Computed values

* MgTe2Zn (Pmc21, No. 26): r²SCAN unit cell volume (8 atoms) 249.5 Å³